Calculated properties

Ti4Mn3Ir in No. 47 was studied in r²SCAN (remark: doubtful), where its unit cell volume (Z = 1) equals 109.9 Å³ and its volume per atom equals 13.74 Å³.